DFT results

1. MgCrO$_3$ in Pc: r²SCAN+U+rVV10 (remark: the magnetic order is undecided) largest site-resolved magnetic moment 1.70 μB, spontaneous magnetization 0.49 T, energy of the lowest non-ferromagnetic order relative to the ferromagnetic state 0.7 meV per magnetic atom
2. LiFePt$_2$ in Cmmm: DFT-r2SCAN largest site-resolved magnetic moment 3.36 μB, spontaneous magnetization 0.00 T, unsigned degree of spin polarisation at E$_F$ 0.0 %, energy of the lowest non-ferromagnetic order relative to the ferromagnetic state -161 meV per magnetic atom
3. V$_8$O$_7$F$_2$ in R$\bar{3}$m: r²SCAN+U+rVV10 largest site-resolved magnetic moment 2.33 μB, spontaneous magnetization 1.52 T
4. Li4MgCr2H12 in C2/m: DFT-r2SCAN largest site-resolved magnetic moment 2.09 μB, spontaneous magnetization 0.41 T
5. CsFe2As2 in I4/mmm: DFT-r2SCAN largest site-resolved magnetic moment 2.97 μB, spontaneous magnetization 0.00 T, energy of the lowest non-ferromagnetic order relative to the ferromagnetic state -418 meV per magnetic atom
6. Fe$_9$V$_3$O$_{16}$ in P2/m: r²SCAN+U largest site-resolved magnetic moment 3.95 μB, spontaneous magnetization 0.12 T, energy of the lowest non-ferromagnetic order relative to the ferromagnetic state -146 meV per magnetic atom
7. Sc$_5$Ga$_3$ in Cmmm: DFT-r2SCAN largest site-resolved magnetic moment 0.54 μB, spontaneous magnetization 0.00 T, unsigned degree of spin polarisation at E$_F$ 0.0 %, energy of the lowest non-ferromagnetic order relative to the ferromagnetic state -34 meV per magnetic atom
8. Sr$_2$FeVO$_6$ in Fm$\bar{3}$m: DFT-r2SCAN largest site-resolved magnetic moment 3.84 μB, spontaneous magnetization 0.00 T, energy of the lowest non-ferromagnetic order relative to the ferromagnetic state -56 meV per magnetic atom